Simulation summary

| Compound | Space group | Functional | Result |
|---|---|---|---|
| Sn2GeI6 | P-31m | r²SCAN+rVV10 | electron affinity of the monolayer 3.68 eV; layer thickness z_max − z_min from atomic coordinates 3.64 Å; monolayer strain on release from the crystal 0.0 %; basal spacing of the crystal 7.00 Å; closest atomic contact between neighboring layers 4.14 Å |
| Fe2Cl3F | C2/m | r²SCAN+U+rVV10 | electron affinity of the monolayer 3.87 eV; layer thickness z_max − z_min from atomic coordinates 3.77 Å; basal spacing of the crystal 6.28 Å; closest atomic contact between neighboring layers 3.49 Å |
| Te3SeO8 | P-1 | r²SCAN+rVV10 | electron affinity of the monolayer 3.06 eV; layer thickness z_max − z_min from atomic coordinates 9.58 Å; basal spacing of the crystal 11.17 Å; closest atomic contact between neighboring layers 3.06 Å |